Computed values

Within r²SCAN, the barium niobium technetium oxide Ba4Nb2TcO12 (space group #160) is found to have a 300 K effective density of valence-band states N_V of 5.5e+20 per cm³, a spacing between the uppermost valence band and the next one of like spin of 1.50 eV and an absolute VBM↑–VBM↓ separation of 1.57 eV.
Within r2SCAN+U, NiSc2B4O10 (space group P21/c) is found to have a 300 K effective density of valence-band states N_V of 1.5e+20 per cm³, a spacing between the uppermost valence band and the next one of like spin of 0.00 eV and an absolute VBM↑–VBM↓ separation of 0.64 eV.
Within r²SCAN, spinel CdCr2S4 (space group Fd-3m) is found to have a 300 K effective density of valence-band states N_V of 7.1e+20 per cm³, a spacing between the uppermost valence band and the next one of like spin of 0.00 eV and an absolute VBM↑–VBM↓ separation of 0.12 eV.
Within r2SCAN+rVV10, C18H12CuN6S4 (space group #2) is found to have a 300 K effective density of valence-band states N_V of 2.9e+20 per cm³, a spacing between the uppermost valence band and the next one of like spin of 0.26 eV and an absolute VBM↑–VBM↓ separation of 0.24 eV.
MgHgF6 (space group R-3) was studied in r²SCAN, where its 300 K effective density of valence-band states N_V equals 1.4e+21 per cm³, its spacing between the uppermost valence band and the next one of like spin equals 0.00 eV and its absolute VBM↑–VBM↓ separation equals 0.39 eV.
the potassium zinc plutonium oxide K4ZnPu3O12 (space group #229) was studied in r²SCAN, where its 300 K effective density of valence-band states N_V equals 3.1e+19 per cm³, its spacing between the uppermost valence band and the next one of like spin equals 0.28 eV and its absolute VBM↑–VBM↓ separation equals 1.19 eV.
the indium titanium chloride In2TiCl5 (space group #8) was studied in r2SCAN+U+rVV10, where its 300 K effective density of valence-band states N_V equals 1.9e+20 per cm³, its spacing between the uppermost valence band and the next one of like spin equals 0.67 eV and its absolute VBM↑–VBM↓ separation equals 0.64 eV.
Within r2SCAN+U+rVV10, the rubidium sodium manganese bromide Rb3Na3MnBr8 (space group #166) is found to have a 300 K effective density of valence-band states N_V of 5.3e+20 per cm³, a spacing between the uppermost valence band and the next one of like spin of 0.00 eV and an absolute VBM↑–VBM↓ separation of 0.59 eV.
Within r2SCAN+U, the indium chromium fluoride In2CrF8 (space group #12) is found to have a 300 K effective density of valence-band states N_V of 3.2e+20 per cm³ and a spacing between the uppermost valence band and the next one of like spin of 0.96 eV.